| compound | space group | system | theory | remark | result | expt. |
|---|---|---|---|---|---|---|
| monoclinic MnSiS4 | C2/m, No. 12 | - | r2SCAN+rVV10 shifted to the HSE06 gap | - | computed optical absorption onset relative to Eg 0.47 eV; E_onset (direct absorption, α = 10/μm) 2.05 eV; absorption coefficient at 589 nm from direct transitions 14 per μm; ideal solar cell efficiency for a 0.5 μm thick absorber with direct absorption only 19.2 % | - |
| Tl3Mn2CrF9 | C2/m | - | r2SCAN+U | - | Néel transition temperature 49 K; mean-field ordering temperature 80 K; Curie-Weiss temperature θCW -33 K; magnon band width 15 meV; largest spin-wave velocity 2.9 km/s; minimum spin-wave velocity 0.95 km/s | - |
| triclinic CoBO3 | P-1, No. 2 | - | HSE06 | - | largest unsigned sphere-projected magnetic moment among cobalt sites 2.92 Bohr magnetons; largest unsigned sphere-projected magnetic moment among oxygen sites 0.20 Bohr magnetons | - |
| Rb2Ge2Se5 | P21/c | - | MACE-MPA-0 (machine-learned potential) | - | min. optical phonon freq. at Γ (imag. as negative) 11.05 cm^-1 | - |
| single-layer arsenene contacted by Tl(0001) | - | - | r2SCAN+rVV10 | - | work of separation without relaxation 0.487 J/m2; interlayer spacing at the contact 2.89 Å; contact work function 3.67 eV; E_vac(with sheet) − E_vac(without sheet) 0.486 eV | - |
| tetragonal Ga2AuLiTe4 | I-42m, No. 121 | temperature: 300 | Boltzmann equation in r2SCAN+rVV10 | - | κl,avg (300 K, phonon BTE, r2SCAN) 0.83 W/m·K; lowest principal lattice thermal conductivity at 300 K from the phonon Boltzmann equation with r2SCAN force constants 0.46 W/m·K; κL anisotropy (max/min) at 300 K from the r²SCAN phonon BTE 2.23; mean fractional phonon linewidth at T = 300 K from r²SCAN Boltzmann transport calculations 5.75 %; relative coherence contribution to the lattice thermal conductivity at 300 K (BTE, r2SCAN) 13.30 % | - |
| rhombohedral SrBaNBr | R-3m, No. 166 | - | a calculation of effective masses (r2SCAN on HSE06's structure, without spin-orbit coupling) | - | DOS effective mass of electrons mde 1.40 m_e; density of states effective mass of holes mdh 10.57 m_e; direction-averaged hole mass 6.47 m_e; smallest vertical gap to the next band up among states near the conduction band edge 0.30 eV; minimum directional electron effective mass 0.56 m_e; maximum directional electron effective mass 0.68 m_e | - |
| cubic Laves phase PuNi2 | Fd-3m | - | r2SCAN | - | formation energy from the elements -0.3 eV/atom | - |
| Mg2FeIr4Ge3 | P-4m2 | - | PET-OMat-S (machine-learned potential) | - | formation energy from the elements -0.3 eV/atom | - |
| (001)-oriented monoclinic In3Pt2Y2 surface | C2/m, No. 12 | film thickness 20.3 Å | r2SCAN | - | electron work function 4.1 eV | - |
| tetragonal WSc2O6 | P42/mnm, No. 136 | F(O) defect, Wyckoff 4f, x = 0.29, y = 0.29, z = 0 | r2SCAN with HSE06 band edges | further charges may be stable | unpaired-electron count n_unp at a net charge of +1 0.00; unpaired-electron count n_unp at a net charge of 0 1 | - |
| tetragonal Rb2AsCl5 | I4mm, No. 107 | - | r2SCAN+D4 | - | min. optical phonon freq. at Γ (imag. as negative) 38.81 cm^-1; average electronic part of the relative permittivity 2.887; directionally averaged long-wavelength refractive index 1.699; birefringence Δn (ne − no) -0.160 | - |
| trigonal Zn2CaSrSi2 | P-3m1, No. 164 | - | PBEsol | doubtful | ρ(300 K) 72 μΩ·cm | - |
| α-zirconium monosilicide | - | - | r2SCAN | - | Zr-site Vzz -1.46 ×10²¹ V/m²; asymmetry parameter η of the Zr EFG tensor 0.18; magnitude of CQ(Zr) 6.20 MHz; Zr NQR frequency ν_NQR (highest line) 1.85 MHz; Si-site Vzz -1.95 ×10²¹ V/m²; asymmetry parameter η of the Si EFG tensor 0.03 | - |
| tetragonal lithium tellurate | P4122, No. 91 | - | r2SCAN | - | single-axis rms displacement u_rms (Li, 298 K) 0.116 Å; single-axis rms displacement u_rms (Te, 298 K) 0.065 Å; single-axis rms displacement u_rms (O, 298 K) 0.085 Å | - |
| Ra2FePuO6 | Fm-3m | - | r2SCAN+U | - | average volume per atom 15 A^3/atom | - |
| Sr3Zn3Ga | C2/m | - | r2SCAN | - | plasma energy 2.96 eV; root-mean-square Fermi velocity 3.80 ×10⁵ m/s; λ × ρ0 23.5 ×10⁻¹⁶ Ω m²; lowest free-carrier plasma energy 1.74 eV; largest principal value of ωp 3.68 eV; ρ0λ along the best axis 15.0 ×10⁻¹⁶ Ω m² | - |
| (221)-oriented cubic Sr3B2N4 surface | Pm-3m, No. 221 | - | r2SCAN | may be polar | surface energy σ 1.1 J/m2 | - |
| rhombohedral Sc5SeS4 | R-3m, No. 166 | - | r2SCAN | - | unscreened plasma energy ħω_pl 4.9 eV; Fermi-surface rms of the electron group velocity 0.54 ×10⁶ m/s; total density of states at EF (spin up + spin down) 0.58 per eV per atom; electron-phonon interaction constant λel-ph 0.84; transport EPC parameter 1.09; median phonon energy weighted by α_tr²F(ω)/ω 15 meV | - |
| Cmmm Ta5B6(010) on P63mc AlN(10-10) | - | - | r2SCAN+rVV10 | - | shortest interatomic distance across the interface 1.57 Å | - |
| monoclinic TiAgCsO3 | C2/c, No. 15 | - | r2SCAN | - | hole effective mass at 11° from the a axis 1.1 m_e; hole effective mass at 11 degrees from the direction perpendicular to the ab plane 1.7 m_e; effective mass of holes in the b direction 12 m_e | - |
| orthorhombic scandium digermanide | Cmcm, No. 63 | Sc 2p3/2 core level | HSE06 | - | binding energy with respect to EF 398.24 eV | - |
| rhombohedral LuTlTe2 | R-3m, No. 166 | - | HSE06 | - | computed bandgap energy 1.0 eV | - |
| orthorhombic ZnLi2N2H2 | Pbcn, No. 60 | - | r2SCAN shifted to the HSE06 gap | - | n(0) 1.93; optical dielectric constant 3.73; refractive index at 589 nm 1.99; Δn(λ → ∞) 0.095; 589 nm birefringence 0.123; Abbe value 20 | - |
| wurtzite CdS | P63mc | +2% uniaxial strain along [0001], other dimensions held | WC | - | computed bandgap energy 0.9 eV | unstrained CdS (greenockite, P63mc): band gap = 2.4 eV |
| Zr2InN(0001) on LuTaO4(010) | - | - | r2SCAN+rVV10 | this method failed a lab check: work of separation | ideal work of separation 1.76 J/m2 | - |
| monoclinic Gd3La13O24 | C2, No. 5 | calculated at 300 K | r2SCAN | - | third-order anharmonic force in classically sampled thermal configurations as a percent of the harmonic force 15; four-phonon scattering as a percentage of all scattering of heat-carrying phonons 3; 100 × κC/(κP + κC) 10 | - |
| tetragonal PdRu2Ta | P4/mmm, No. 123 | - | r2SCAN | - | bulk modulus K 279 GPa | - |
| C32H22CuN8O4S4 | P1 | - | r2SCAN+rVV10 shifted to the HSE06 gap | - | index of refraction for 589 nm light polarized perpendicular to the bc-plane 1.76; refractive index at 589 nm nearly normal to the ab plane 2.12; index of refraction at 8° to the b-axis for a wavelength of 589 nm 2.29 | - |
| orthorhombic NiPtCoFe | Pmmm, No. 47 | under biaxial strain of -0.5% in the (001) plane | EAM (force field) | - | strain energy 0.234 meV per atom; average in-plane stress (σxx + σyy)/2 (tensile > 0) -0.652 GPa | - |
| monoclinic IrMnLi4O6 | C2, No. 5 | - | r2SCAN+U | - | magnetization M 0.0 μ_B/atom | - |
| cubic Al17Cr12 | I-43m, No. 217 | - | r2SCAN | - | electronic density of states at the Fermi level N(EF) 0.49 per eV per atom | - |